Q: What does rVV10 give for cubic Cr1 Fe4 Pt1 (No. 216) (remark: doubtful)?
A: The net moment is 6.01 μB/formula unit.

Task: estimate the BEEF-vdW result for cubic In4 V1 (No. 229) (remark: another spin order may be lower).
Answer: total spin moment 0.93 μB/formula unit

Q: What does r2SCAN give for cubic Co1 Ga1 Ni1 Zr1 (No. 216)?
A: The magnetic moment is 2.0 μB/formula unit.

Task: estimate the r2SCAN+U result for Ac2ZnCrO6 (P4/mmm).
Answer: magnetic moment 0.00 μB/formula unit

Q: What does rev-vdW-DF2 give for LiH5C3O4 (P21/c)?
A: The magnetic moment per formula unit is 0.00 μB.

Task: estimate the r2SCAN result for CoNiCu2 (P-6m2).
Answer: magnetic moment per formula unit 1.78 μB

Q: What does r2SCAN+rVV10 give for rhombohedral I7 Sc1 Te1 (No. 148)?
A: The magnetic moment per formula unit is 0.00 μB.

Q: What does r2SCAN give for monoclinic Ba2P2S6 (barium hexathiodiphosphate(IV)) (No. 14)?
A: The magnetic moment per formula unit is 0.00 μB.

Q: What does r2SCANh give for trigonal S16 Sn1 Zn15 (No. 156)?
A: The net magnetic moment is 0.00 μB/formula unit.

Q: What does r2SCAN give for rhombohedral H2 Li1 Ni1 (No. 166)?
A: The magnetic moment per formula unit is 0.00 μB.

Task: estimate the r2SCAN result for orthorhombic Al1 Fe2 Sc2 (No. 71).
Answer: net moment 0.00 μB/formula unit

Task: estimate the r2SCAN result for cubic Al3 As4 Ga1 (No. 215).
Answer: total magnetic moment per formula unit 0.00 μB